monoclinic Bi₂Te₂O₅(TeO₃)₂ (space group P2₁/c, No. 14), Sb_Te, site 4e at 0.18 0.64 0.07; r2SCAN with HSE06 band edges; trap level E_t − E_v (+/-): 1.72 eV; trap depth E_c − E_t (+/-): 2.34 eV
rhombohedral HgMnTe₂ (space group R3m, No. 160); r2SCAN+rVV10; plasma energy: 3.47 eV; root-mean-square Fermi velocity: 5.57 ×10⁵ m/s; ρ·λ: 24.4 ×10⁻¹⁶ Ω m²; lowest plasma frequency ω_p: 3.33 eV; plasma frequency along the direction where it is highest: 3.54 eV; resistivity–mean free path product along the best axis: 23.4 ×10⁻¹⁶ Ω m²
rhombohedral Sc₂InN (space group R3̄m, No. 166); r²SCAN; interband ε_2 at 3 eV: 14; interband ε_2 at 5 eV: 7.7
monoclinic RbVO₂(SO₄)·3H₂O (space group P2₁, No. 4); r²SCAN; strongest infrared line wavenumber: 3087 cm-1; integrated molar absorption coefficient of the strongest IR band: 1709 km/mol; total infrared intensity: 16427 km/mol; largest ω_LO among the polar modes: 3704 cm-1